DFT results

GFN1-xTB (tight binding) predicts that cubic titanium disulphide (Fd3̄m, no. 227) has a volume of the conventional unit cell (48 atoms) of 900.6 Å³.

SCAN predicts that CeIn₃ (Pm3̄m, no. 221) has a conventional cell volume (Z = 1) of 102.2 Å³.

r2SCAN gives Ge₂MoN₄ (Imma, no. 74) a conventional cell volume of 295.1 Å³, a number of atoms in the cell of 28 and a volume per atom of 10.54 Å³.

r2SCAN+D4 predicts that Li₂YBiTe (P3̄m1, no. 164) has a unit cell volume (10 atoms) of 263.5 Å³.

PET-OMAD-S (machine-learned potential) predicts that nickel monoaluminide (P2₁3, no. 198) has a unit cell volume of 95.96 Å³, a number of atoms in the cell of 8 and a volume per atom of 12.00 Å³.

HISS predicts that MgCdSi₂P₄ (I4̄, no. 82) has a unit cell volume of 332.3 Å³, a number of formula units Z of 2 and a volume per atom of 20.77 Å³.

PBEsol predicts that SrCaAu₂In₂ (C2/m, no. 12) has a unit cell volume of 297.6 Å³ and a number of formula units Z of 2.

PBEsol gives Cd2Al3GaTe8 (C2) a unit cell volume of 883.4 Å³ and a number of atoms in the cell of 28.

PBEsol predicts that FeCoPd₃ (R3m, no. 160) has a unit cell volume (hexagonal axes, 15 atoms) of 200.1 Å³.

r2SCAN gives NbNiH₃ (Cmcm, no. 63) a unit cell volume (20 atoms) of 143.2 Å³ and a volume per atom of 7.160 Å³.

r2SCAN predicts that CaCu2Zn2 (I4/mmm) has a conventional cell volume (10 atoms) of 172.9 Å³ and a volume per atom of 17.29 Å³.

r2SCAN gives Ca₂IrSi (P2₁/m, no. 11) a conventional cell volume (Z = 2) of 193.4 Å³ and a volume per atom of 24.18 Å³.

LDA predicts that Al3As2Sb (P3m1) has a unit cell volume (Z = 1) of 145.7 Å³.

r2SCAN gives Sn₃Pb₃C₄Ge₂ (Cm, no. 8) a unit cell volume of 505.1 Å³, a number of formula units Z of 2 and a volume per atom of 21.05 Å³.

PBEsol predicts that Pt₄Ni₃Ga (I4/mmm, no. 139) has a unit cell volume (16 atoms) of 210.8 Å³.

r2SCAN predicts that CaCm2S4 (I-42d) has a unit cell volume of 614.0 Å³, a number of atoms in the cell of 28 and a volume per atom of 21.93 Å³.

HSE06 predicts that silver aluminum ditelluride (I4̄2d, no. 122) has a conventional cell volume (16 atoms) of 493.1 Å³.

PBEsol predicts that Mn₂CoAl₂B₂ (Cmmm, no. 65) has a volume of the conventional unit cell of 134.7 Å³, a number of formula units Z of 2 and a volume per atom of 9.622 Å³.

PBEsol gives CoIrPdNi₅Si₈ (Pm, no. 6) a unit-cell volume (16 atoms) of 199.0 Å³.

SevenNet-l3i5 (machine-learned potential) gives InB₄Sb₅ (Imm2, no. 44) a volume of the conventional unit cell of 416.9 Å³ and a number of formula units Z of 2.

r2SCAN+rVV10 predicts that MgSiTe3 (R-3) has a unit cell volume (hexagonal axes) of 892.8 Å³, a number of formula units Z of 6 and a volume per atom of 29.76 Å³.

PBE predicts that Ga6PN2As3 (P31m) has a unit cell volume (12 atoms) of 224.9 Å³.

SevenNet-0 (machine-learned potential) gives Pb₂BO₃Br (P321, no. 150) a unit cell volume of 151.4 Å³ and a number of formula units Z of 1.

PET-MAD-S 1.6 (machine-learned potential) gives La2S3 (R-3c) a cell volume V (hexagonal axes, 30 atoms) of 896.0 Å³.

r2SCAN+rVV10 predicts that C₁₀H₈I₂N₂Ni (C2/c, no. 15) has a cell volume V (92 atoms) of 1113 Å³.

r2SCAN gives Mg₃GeC₂N₆ (C2/m, no. 12) a unit-cell volume of 281.7 Å³, a number of formula units Z of 2 and a volume per atom of 11.74 Å³.

PBEsol predicts that Ir₅Ni₄ (I4/mmm, no. 139) has a cell volume V of 228.3 Å³ and a number of formula units Z of 2.

HSE06 gives strontium sulphate (I4̄2m, no. 121) a volume of the conventional unit cell of 173.5 Å³ and a number of atoms in the cell of 12.

PBEsol gives zinc aluminate spinel (Fd3̄m, no. 227) a unit-cell volume (Z = 8) of 531.0 Å³.

r2SCAN gives Ca₂TiGeO₆ (P2₁/c, no. 14) a unit-cell volume of 214.8 Å³, a number of formula units Z of 2 and a volume per atom of 10.74 Å³.

r2SCAN+rVV10 gives Cu₂CdSiSeS₃ (Cm, no. 8) a cell volume V of 313.4 Å³, a number of atoms in the cell of 16 and a volume per atom of 19.59 Å³.

r2SCAN+rVV10 gives C10H16N2O7 (P1) a conventional cell volume (70 atoms) of 613.9 Å³.